1. CoHf3S6 [R-3]: r2SCAN + spin-orbit coupling orbital moment μ_L of Co for spins parallel to the c axis 0.091 μ_B, μ_orb of Co (spins ∥ a) 0.075 μ_B